Calculated properties

Crystal & Symmetry & Theory & Result \\
\hline
SnAg2SbBi2 & Cm & r²SCAN & cell volume V 332.1 Å³; number of formula units Z 2 \\
CdZn$_3$SSe$_3$ & R3m, #160 & GGA-PBE & cell volume (hexagonal axes) 578.3 Å³; number of formula units Z 3; volume per atom 24.10 Å³ \\
Ta$_2$B & P-3m1, #164 & MACE-MPA-0 (machine-learned potential) & cell volume 43.77 Å³; number of atoms in the cell 3 \\
CsOH & Cmc2$_1$, #36 & BEEF-vdW & conventional cell volume 275.5 Å³; number of atoms in the cell 12 \\
Sn5S2Se3 & C2/m & GGA-PBEsol & unit-cell volume 505.1 Å³; number of atoms in the cell 20 \\
ZrMoP & P-62m, #189 & r²SCAN & cell volume 143.6 Å³; number of formula units Z 3; volume per atom 15.96 Å³ \\
BaCoTe3 & P2_1/c & r²SCAN & conventional cell volume 2526 Å³; number of formula units Z 16; volume per atom 31.57 Å³ \\
KCaBiI$_6$ & C2, #5 & r²SCAN & unit cell volume 881.6 Å³; number of atoms in the cell 18; volume per atom 48.98 Å³ \\
TiMo2 & Fd-3m & r²SCAN & cell volume 402.4 Å³; number of formula units Z 8 \\
Sc$_2$Ir$_3$Ga$_9$ & Cmcm, #63 & r²SCAN & unit cell volume 887.6 Å³; number of formula units Z 4 \\
Ba2CN2O & R-3m & GGA-PBEsol & volume of the conventional unit cell (hexagonal axes) 360.9 Å³; number of atoms in the cell 18 \\
Bi$_3$SnO$_7$ & C222$_1$, #20 & r²SCAN+rVV10 & unit cell volume (44 atoms) 636.7 Å³; volume per atom 14.47 Å³ \\